DFT results

Within DFT-r2SCAN, a Ge_Sn center in AuInSn [P4₂/mmc] (25% Ge) is found to have a density of states within about 0.4 eV of the Fermi energy of 0.342 states/eV per atom.
Within DFT-PBEsol, Co12Cu3Pd [P-6m2] is found to have a density of states within about 0.4 eV of the Fermi energy of 0.972 states/eV per atom, a spin polarization ratio near the Fermi energy of -52.22 % and a largest local spin magnetic moment μ_spin of 1.562 μ_B.
Cs2CoCl6 [Fm-3m] was studied in DFT-r2SCAN (remark: doubtful: the run may have ended in a false, metastable or unconverged electronic or spin state), where its density of states within about 0.4 eV of the Fermi energy equals 1.034 states/eV per atom and its spin polarization ratio near the Fermi energy equals -49.61 %.
Within rVV10, a neutral Va_As center (3-fold site) in As₃Se₂ [R3̄m] (35-atom cell) is found to have a density of states within about 0.4 eV of the Fermi energy of 0.399 states/eV per atom.